DFT results

Formula; Space group; Functional; Result
PbGeSi4N8; No. 6; GFN1-xTB (tight binding); "conventional cell volume 177.4 Å³; number of atoms in the cell 14; volume per atom 12.67 Å³"
Na2Fe(SO4)F3; No. 11; r²SCAN+U; "conventional cell volume 271.3 Å³; number of formula units Z 2; volume per atom 12.33 Å³"
AlAs; P42/mnm; r²SCAN; "conventional cell volume 191.5 Å³; number of atoms in the cell 8"
Li2CdTe2; No. 156; r²SCAN+rVV10; conventional cell volume (Z = 1) 130.5 Å³
LiNiO2; C2/m; r²SCAN+U+rVV10; conventional cell volume (Z = 4) 129.8 Å³
CsRbK2Sr4Bi4; No. 107; PBEsol; conventional cell volume (24 atoms) 1106 Å³
hcp Sn; P63/mmc; PET-OMat-S (machine-learned potential); conventional cell volume (2 atoms) 55.68 Å³
CdZn5S6; No. 156; PBE+D3; "conventional cell volume (Z = 1) 244.0 Å³; volume per atom 20.33 Å³"